Computed values

| compound | method | remark | hole barrier [eV] |
|---|---|---|---|
| Bi₃Ir–amorphous HfSiO₄ interface | r2SCAN with HSE06 band edges | a learned potential made the glass; doubtful | 4.46 |
| OsW–amorphous ZrO₂ interface | r2SCAN with HSE06 band edges | a learned potential made the glass; doubtful | 3.65 |
| amorphous Zr0.7P0.3O2.15 on 4H-SiC | r2SCAN with hybrid band edges | a learned potential made the glass | 2.36 |
| Co3Ni on amorphous HfSiO4 | r2SCAN with HSE06 band edges | a learned potential made the glass; doubtful | 4.221 |
| interface between Lu₅Si₃ and ZnO(10-10) | r2SCAN with HSE06 band edges | this method failed its lab check | 2.59 |
| AlSb–amorphous HfO₂ interface | r2SCAN with HSE06 band edges | a learned potential made the glass; doubtful | 4.417 |
| amorphous Al₀.₇Sr₀.₃O₁.₃₅/4H-SiC | r2SCAN with hybrid band edges | a learned potential made the glass | 2.615 |
| crystalline ZrN on amorphous HfSiO4 with 4.5 O/nm² between them | r2SCAN with HSE06 band edges | a learned potential made the glass; doubtful | 4.278 |
| AuMo–amorphous ZrO₂ interface | r2SCAN with HSE06 band edges | a learned potential made the glass; doubtful | 3.54 |
| Mo₃Ta–amorphous Al₂O₃ interface | r2SCAN with HSE06 band edges | a learned potential made the glass; doubtful | 4.42 |
| amorphous Sc₀.₈Zr₀.₂O₀.₉₇N₀.₄₂/4H-SiC | r2SCAN with hybrid band edges | a learned potential made the glass | 1.074 |
| RuW–amorphous Al₂O₃ interface | r2SCAN with HSE06 band edges | a learned potential made the glass; doubtful | 4.069 |